compound & space group & method & Pugh ratio (K/G) & longitudinal sound velocity [km s⁻¹] & shear sound velocity [km s⁻¹] & average acoustic velocity [km s⁻¹] & Debye temperature T$_D$ [K] & theoretical minimum κ$_L$ [W/m-K] \\
\hline
Fe1 N2 Sr2 & C2/m & DFT-r2SCAN & 1.91 & 4.66 & 2.59 & 2.88 & 326 & 0.79 \\